At the mBEEF level, PbCd₄Te₂Se₃ [Cm] shows a volume of the unit cell of 669.2 Å³ and a number of atoms in the cell of 20.
According to GGA-PBEsol, BaLaZr₂O₆ [P4/mmm] has a volume of the unit cell (10 atoms) of 143.1 Å³.
According to r2SCAN+rVV10, NaBiTe2 [R-3m] has a volume of the unit cell (hexagonal axes, 12 atoms) of 387.2 Å³.
At the r2SCAN+rVV10 level, CaZn₇O₈ [P3m1] shows a volume of the unit cell of 196.3 Å³ and a number of atoms in the cell of 16.
At the r²SCAN level, ZrN₂ [I4/mcm] shows a volume of the unit cell of 120.5 Å³ and a number of atoms in the cell of 12.
At the GGA-PBEsol level, Sc₃Pd₂Zn [P4/mmm] shows a volume of the unit cell of 105.6 Å³ and a number of atoms in the cell of 6.
At the r2SCAN+rVV10 level, NaAgIn₂Se₄ [R3m] shows a volume of the unit cell (hexagonal axes, 24 atoms) of 576.2 Å³.
According to r²SCAN, Cu₃Au₂O₆ [C2] has a volume of the unit cell of 550.4 Å³, a number of atoms in the cell of 44 and a volume per atom of 12.51 Å³.